Simulation summary

At the r2SCAN shifted to the HSE06 gap + SOC level, Sr₂Ca₂Bi₂S (I4/mmm) shows a calculated absorption onset relative to the band gap of 0.10 eV, an absorption threshold for vertical transitions at α = 10 μm⁻¹ of 1.50 eV, a direct absorption coefficient at 589 nm of 22 per μm and a photovoltaic efficiency limit of a 0.5 μm film from direct optical transitions of 24.6 %.
At the r2SCAN shifted to the HSE06 gap + SOC level, Ba2Ca2BiSbO (I4mm) shows a calculated absorption onset relative to the band gap of 0.04 eV, an absorption threshold for vertical transitions at α = 10 μm⁻¹ of 2.16 eV, a direct absorption coefficient at 589 nm of 8.4 per μm and a photovoltaic efficiency limit of a 0.5 μm film from direct optical transitions of 11.2 %.
According to r2SCAN+rVV10, Ta₂Te₃Se (P6̄m2) has a modulus of rigidity (G) of 25.2 GPa, a Young's modulus E of 62.3 GPa, a Poisson coefficient of 0.24, a crystal density of 8.69 g/cc, a B of 33.8 GPa and a universal anisotropy index A^U of 2.8.
According to PBEsol+DMFT, a neutral native niobium interstitial (Nbᵢ) in Rb₃NbSe₃Te (R3m) (32-atom simulation cell) has a maximum long-time d-shell magnetic moment in the paramagnetic phase of 1.353 μ_B and a max. d-shell μ_inst of 2.026 μ_B.
According to HSE06 with spin-orbit coupling, RbAg₂SbS₄ (P3₂21) (based on the r²SCAN-rVV10 crystal structure) has a calculated band gap E_g of 1.72 eV.
According to r²SCAN, CoNi2CuN (P4/mmm) has a N 2p orbital occupancy per atom of 4.3 and a nitrogen 2p band centre (filled states only, Fermi level at zero) of -7.01 eV.
According to r²SCAN, Cs3NpF7 (Cm) has a net magnetization of 0.00 μ_B/atom.
At the r2SCAN+U level, Li₅Ti₂V₃O₁₀ (P1̄) (remark: without scattering by spins) shows a lattice thermal conductivity along the a axis at 300 K from the Boltzmann transport equation with r2SCAN+U of 5.37 W m-1 K-1, a r2SCAN+U phonon thermal conductivity in the b direction at 300 K from the Boltzmann transport equation of 6.45 W m-1 K-1, a c-axis lattice thermal conductivity at 300 K from the Boltzmann transport equation with r2SCAN+U of 6.13 W m-1 K-1, a maximum directional κ_L at 300 K from the r2SCAN+U phonon Boltzmann transport equation of 6.58 W m-1 K-1 and a κ_l,avg (300 K, isotopically pure, BTE, r²SCAN+U) of 5.80 W m-1 K-1.